Simulation summary

- Zn₅SeS₄ (space group #119): DFT-r2SCAN B/G 2.20, longitudinal acoustic velocity 5.26 km s⁻¹, sound velocity vT (shear mode) 2.80 km s⁻¹, Debye velocity 3.13 km s⁻¹, Debye temperature TD 342 K, minimum phonon thermal conductivity 0.82 W/(m K)